Simulation summary

Formula  Symmetry  Case  Functional  Remark  Result
RbH4VO2F4  C2/c, No. 15  neutral native H interstitial, 24-atom supercell, elemental reference states  HSE  doubtful: it includes the strain energy of another functional's geometry  ΔE_f 1.79 eV
Ba2Pt5Cu5  Pmmm, No. 47  -  r²SCAN  -  ρλ along the worst axis 24.2 ×10⁻¹⁶ Ω m²